DFT results

## monoclinic PdNiGe2 [P21/m]
vdW-DF-cx results
unit cell volume: 119.5 Å³
number of formula units Z: 2

## hexagonal mercury telluride [P63mc]
DFT-LDA results
cell volume: 403.3 Å³
number of formula units Z: 6

## tetragonal Sn2FeTe2F2 [P-4m2]
HSE results
remark: doubtful: the cell isn't fully relaxed
volume of the unit cell (Z = 1): 163.3 Å³
volume per atom: 23.32 Å³

## cubic LiNb3O3 [Pm-3m]
r²SCAN results
volume of the unit cell: 78.82 Å³
number of atoms in the cell: 7

## monoclinic Y2Mn2Ga2B [C2/m]
GGA-PBEsol results
unit cell volume: 227.4 Å³
number of atoms in the cell: 14
volume per atom: 16.24 Å³

## tetragonal GeScGaTe4 [I-4]
GGA-PBEsol results
unit cell volume: 462.8 Å³
number of formula units Z: 2

## monoclinic Cd5HgS3Te3 [Cm]
r²SCAN results
cell volume V: 724.0 Å³
number of formula units Z: 2
volume per atom: 30.17 Å³

## trigonal Ag2CrS2F [P-3m1]
r²SCAN results
volume of the unit cell (Z = 1): 98.46 Å³

## Sr3H5 [P63/mcm]
r²SCAN results
cell volume: 259.0 Å³
number of formula units Z: 2

## alpha-PbO2-type germanium dioxide
MACE-MPA-0+D3(BJ) (machine-learned potential) results
conventional cell volume: 112.8 Å³
number of formula units Z: 4

## MgCdSn2O6 [R3]
GGA-PBEsol results
volume of the unit cell (hexagonal axes): 356.6 Å³
number of formula units Z: 3

## rhombohedral In3Ga2Al2P7 [R3m]
DFT-LDA results
volume of the unit cell (hexagonal axes): 921.7 Å³
number of atoms in the cell: 42

## trigonal Sn2Si [P3m1]
GFN1-xTB (tight binding) results
unit cell volume: 177.6 Å³
number of atoms in the cell: 6

## Nb2CSb MAX phase
r²SCAN results
volume of the unit cell: 127.6 Å³
number of formula units Z: 2

## trigonal RbCr3O8 [P-3]
r²SCAN results
cell volume V (Z = 1): 181.2 Å³

## TiRu3 [Pm-3m]
HSE results
unit cell volume (4 atoms): 55.02 Å³